- ordered TaAs0.5P0.5 (Cm, No. 8): DFT-r2SCAN cell volume V 265.1 Å³, number of atoms in the cell 16